First-principles data

Within WC, AlIn3P2Sb2 in No. 8 is found to have a volume per atom of 28.6 Å3/atom. Within r²SCAN+U, Ni3Zn2O8 in No. 12 is found to have a volume per atom of 9.7 Å3/atom. MgZn2Se2S in Cmc21 was studied in r²SCAN+rVV10, where its volume per atom equals 22.5 Å3/atom. CuGe2O5 in P21/m was studied in r²SCAN+U+rVV10, where its volume per atom equals 12.3 Å3/atom.